When orthorhombic Mn11Ge8 (Pnma, orthorhombic) is calculated with DFT-r2SCAN, the saturation magnetisation μ_0M_s is 1.42 T and the spin polarisation P(EF) is -11 %. In experiments on it, the saturation moment per atom is 0.029 μB (Mn11Cr8 type, ferromagnetic state above 150 K).
We ran r²SCAN+rVV10 with HSE06 band edges on cubic ScPd3(100) on a monoclinic ZrO2(111) substrate (remark: this method failed a lab check: a barrier's change between two metals on one substrate) and found that its electron injection barrier is 1.14 eV and its hole injection barrier is 4.06 eV.
We ran DFT-r2SCAN on tetragonal Y7InV8O32 (I-4, tetragonal) and found that its magnetization M is 0.0 μB per atom.
We ran r²SCAN+rVV10 on monoclinic BaSr2CaTe4 (P2/m, monoclinic) and found that its square root of the per-axis mean-square displacement (MSD) of Ba at 0 K is 0.040 Å, its square root of the per-axis mean-square displacement (MSD) of Sr at 0 K is 0.046 Å, its square root of the per-axis mean-square displacement (MSD) of Ca at 0 K is 0.059 Å and its square root of the per-axis mean-square displacement (MSD) of Te at 0 K is 0.042 Å.
We ran r²SCAN+rVV10 on tetragonal Sr3CaSe4 (P4/mmm, tetragonal) and found that its hull distance is 16 meV per atom, its atomization energy per atom is 4.72 eV per atom and its volumetric mass density is 4.38 g/cc.
We ran DFT-r2SCAN on monoclinic Ba2Mg3O5 (C2/m, monoclinic) and found that its ΔHf is -2.8 eV per atom.
When anatase-type stannic oxide is calculated with DFT-r2SCAN, the Sn–O nearest-neighbor distance is 2.05 Å.
When tetragonal ScNi2Zn4 (I4/mmm, tetragonal) is calculated with DFT-r2SCAN, the occupation n_3d per Sc atom is 2.3, the normalized first moment of the occupied Sc 3d projected density of states about EF is -2.13 eV, the occupation n_3d per Ni atom is 9.0, the normalized first moment of the occupied Ni 3d projected density of states about EF is -1.68 eV, the occupation n_3d per Zn atom is 9.9 and the normalized first moment of the occupied Zn 3d projected density of states about EF is -7.50 eV.
When monoclinic C4H8CaO10P2 (P2/c, monoclinic) is calculated with r²SCAN+rVV10, the H–O nearest-neighbor distance is 1.00 Å, the H–C nearest-neighbor distance is 1.09 Å, the C–O nearest-neighbor distance is 1.23 Å, the P–O nearest-neighbor distance is 1.51 Å and the Ca–O nearest-neighbor distance is 2.35 Å.
We ran DFT-r2SCAN on tetragonal MgRhIn4 (I4/mcm, tetragonal) and found that its spectral position of the reflectivity minimum is 610 nm and its reflectance at the dip is 56 %.
When cubic LiInCr4O8 (F-43m, cubic) is calculated with r²SCAN+U, the magnetization M is 0.0 μB per atom.
We ran r²SCAN with spin–orbit coupling on hole carriers in trigonal sodium fluorotitanate (P321, trigonal) (remark: The holes are so heavy that they may hop rather than move in bands, which the calculation assumes) and found that its S (300 K, doping 1e+18 cm⁻³) is 846 μV/K, its S (300 K, doping 1e+19 cm⁻³) is 648 μV/K, its S (300 K, doping 1e+20 cm⁻³) is 449 μV/K and its S (300 K, doping 1e+21 cm⁻³) is 250 μV/K.
When tetragonal V2RhPt9 (P4/mmm, tetragonal) is calculated with DFT-r2SCAN, the V-projected spin moment magnitude from a calculation with spin-orbit coupling is 1.51 Bohr magnetons, the Rh-projected spin moment magnitude from a calculation with spin-orbit coupling is 0.45 Bohr magnetons, the Pt-projected spin moment magnitude from a calculation with spin-orbit coupling is 0.15 Bohr magnetons and the total spin mag. moment incl. SO coupling is 1.48 μB per formula unit.
When melilite-type Ba2CoGe2O7 is calculated with r²SCAN+U shifted to the HSE06 gap, the direct-transition absorption onset at α = 1 × 10⁴ cm⁻¹ is 4.63 eV, the theoretical absorption edge offset above Eg is 0.92 eV, the direct-transition absorption onset at α = 10 × 10⁴ cm⁻¹ is 5.53 eV, the direct optical absorption coefficient α at λ = 589 nm is 0.00 per μm and the η_max of an ideal 0.5 μm thick solar cell (direct transitions only) is 0.0 %.
When rhombohedral CaPdCuAl (R3m, rhombohedral) is calculated with DFT-r2SCAN, the occupation n_4d per Pd atom is 9.5, the normalized first moment of the occupied Pd 4d projected density of states about EF is -3.51 eV, the occupation n_3d per Cu atom is 9.8, the normalized first moment of the occupied Cu 3d projected density of states about EF is -3.13 eV, the occupation n_3p per Al atom is 2.7 and the normalized first moment of the occupied Al 3p projected density of states about EF is -2.65 eV.
When triclinic RbAg2IrCl8 (P-1, triclinic) is calculated with r²SCAN+rVV10, the ΔHf is -0.9 eV per atom.
When Ag2In2GeO6 (C2/m) (at 600 K) is calculated with DFT-r2SCAN, the median heat-carrier MFP is 18 nm, the median group speed of heat-conducting phonon modes is 3.0 km s⁻¹ and the τ_median of heat-conducting phonons is 6.1 ps.
When tetragonal Y3Pt2Zn (P4/mmm, tetragonal) is calculated with DFT-r2SCAN, the Fermi-level density of states is 0.54 per eV per atom.
When the orthorhombic NiPdTe (001) surface (Pnma, orthorhombic) (outermost layer Te, subsurface Pd) is calculated with DFT-r2SCAN, the work function is 4.5 eV.
We ran r²SCAN+rVV10 with HSE06 band edges on Cd-site In (InCd) in trigonal CdZnSe2 (P3m1, trigonal) and found that its (+/0) charge transition level above the VBM is 1.74 eV and its (+/0) charge transition level below the CBM is 0.02 eV.
When Sc3ZnAl3Si2 (P-62m) is calculated with DFT-r2SCAN, the magnitude of the Zn quadrupole coupling constant is 5.87 MHz, the Zn NQR frequency ν_NQR (highest line) is 1.76 MHz, the electric field gradient Vzz at Al is 0.31 ×10²¹ V/m², the Al quadrupolar asymmetry parameter ηQ is 0.53, the magnitude of the Al quadrupole coupling constant is 1.10 MHz and the Al NQR frequency ν_NQR (highest line) is 0.314 MHz.
When an Ag monovacancy (VAg) in tetragonal AgCu2PS4 (I-42m, tetragonal) (in the growth environment that most promotes this defect) is calculated with r²SCAN with HSE06 band edges, the defect formation energy E^f for a mid-gap Fermi level is -0.63 eV.
We ran DFT-r2SCAN on hexagonal ruthenium metal (P63/mmc, hexagonal) and found that its orientation-averaged linear CTE (1000 K) is 8.9 ppm/°C and its orientation-averaged linear CTE (1300 K) is 9.1 ppm/°C.
When tetragonal CaYIn2 (P4/mmm, tetragonal) is calculated with DFT-r2SCAN, the electric field gradient Vzz at Ca is -0.37 ×10²¹ V/m², the Ca quadrupolar asymmetry parameter ηQ is 0.00, the magnitude of the Ca quadrupole coupling constant is 0.361 MHz, the Ca NQR frequency ν_NQR (highest line) is 0.077 MHz, the electric field gradient Vzz at Y is 2.64 ×10²¹ V/m² and the Y quadrupolar asymmetry parameter ηQ is 0.00.
We ran r²SCAN with spin–orbit coupling on Ba2SrGa2As4 (C2/m) (remark: The undoped crystal's own electrons and holes change the coefficient by 10 μV/K or more up to 10¹⁹ per cm³ at 300 K, up to 10²⁰ at 600 K and up to 10²⁰ at 900 K, and the second set's often at heavier doping and lower temperature too. Those values, of which some even have their sign reversed, hang on the gap, and on giving electrons and holes the same relaxation time. r2SCAN usually makes a gap too narrow. HSE06 gives these bands a gap of 0.44 eV) and found that its relaxation-time-normalized electrical conductivity of the undoped crystal along its most conductive axis at room temperature is 0.23 ×10¹⁸ per Ω m s, its relaxation-time-normalized electrical conductivity of the undoped crystal along its most conductive axis at 600 K is 3.3 ×10¹⁸ per Ω m s, its relaxation-time-normalized electrical conductivity of the undoped crystal along its most conductive axis at 900 K is 10 ×10¹⁸ per Ω m s, its second-largest principal value of intrinsic σ/τ at room temperature is 0.11 ×10¹⁸ per Ω m s, its second-largest principal value of intrinsic σ/τ at 600 K is 1.3 ×10¹⁸ per Ω m s and its second-largest principal value of intrinsic σ/τ at 900 K is 3.2 ×10¹⁸ per Ω m s.
When trigonal InAlTeO6 (P-31c, trigonal) (temp. 300 K) is calculated with DFT-r2SCAN, the phononic part of the thermal conductivity for heat flow along the crystallographic a axis is 16 W/m·K, the lattice contribution to the b-axis thermal conductivity is 16 W/m·K and the κL along c is 15 W/m·K.
When orthorhombic hafnium monoboride (Cmcm, orthorhombic) is calculated with DFT-r2SCAN, the atomic volume is 13 Å³/atom.
We ran DFT-r2SCAN on VW7 (P4/mmm) and found that its real dielectric function ε1(633 nm) is -0.98 and its imaginary part of the dielectric constant at a wavelength of 633 nm is 25.
We ran r²SCAN+U on cubic nickel monoxide (Fm-3m, cubic) (temperature: 300) (remark: without scattering by spins) and found that its r2SCAN+U Boltzmann-transport lattice thermal conductivity κl along the highest-κ direction at room temperature is 41.90 W/m·K, its directionally averaged isotopically pure lattice thermal conductivity κ_lat at room temperature from the Boltzmann transport equation with r²SCAN+U is 43.61 W/m·K, its r2SCAN+U phonon thermal conductivity in the a direction at room temperature from Boltzmann transport theory is 41.90 W/m·K, its b-axis lattice thermal conductivity κl at room temperature from Boltzmann transport theory at the r²SCAN+U level is 41.90 W/m·K and its phonon thermal conductivity in the c direction at room temperature from the BTE with r2SCAN+U force constants is 41.90 W/m·K. As measured, it has a thermal conductivity of 20 W/(m K) (ceramic, 300 K, 11.5% porosity).
We ran r²SCAN+rVV10 on MgGaAlTe2Se2 (C2) and found that its atomic volume is 29 Å³/atom.
When rhombohedral Zr3Co8Cu (R3m, rhombohedral) is calculated with DFT-r2SCAN, the resistivity × MFP, worst axis is 18.1 ×10⁻¹⁶ Ω m² and the current spin polarization is 50 %.
We ran r²SCAN with spin–orbit coupling on hexagonal rubidium arsenide (P63/mmc, hexagonal) (remark: The undoped crystal's own electrons and holes change the coefficient by 10 μV/K or more up to 10¹⁹ per cm³ at 300 K, up to 10²⁰ at 600 K and up to 10²¹ at 900 K, and the second set's often at heavier doping and lower temperature too. Those values, of which some even have their sign reversed, hang on the gap, and on giving electrons and holes the same relaxation time. r2SCAN usually makes a gap too narrow. HSE06 gives these bands a gap of 0.39 eV) and found that its σa/τ (undoped, 300 K) is 0.077 ×10¹⁸ per Ω m s, its σa/τ (undoped, 600 K) is 1.2 ×10¹⁸ per Ω m s, its σa/τ (undoped, 900 K) is 3.2 ×10¹⁸ per Ω m s, its c-axis electrical conductivity per relaxation time σ/τ of the undoped material at room temperature is 0.11 ×10¹⁸ per Ω m s, its c-axis electrical conductivity per relaxation time σ/τ of the undoped material at 600 K is 1.6 ×10¹⁸ per Ω m s and its c-axis electrical conductivity per relaxation time σ/τ of the undoped material at 900 K is 4.3 ×10¹⁸ per Ω m s.